First-principles data

crystal & space group & method & result \\
\hline
TaNS & P4/nmm & GGA-PBE & unit-cell volume 76.87 Å³; number of atoms in the cell 6 \\
PbTaSe2 & P-6m2 & RPBE & unit-cell volume (Z = 1) 103.0 Å³ \\